| formula | functional | remark | unrelaxed interfacial cleavage energy [J m⁻²] | interfacial spacing [angstrom] | WF of the contact [eV] |
|---|---|---|---|---|---|
| WSi2 (110)/single-layer Bi2Se3 | r²SCAN+rVV10 | the sheet didn't stay whole | 1.188 | 2.516 | 4.324 |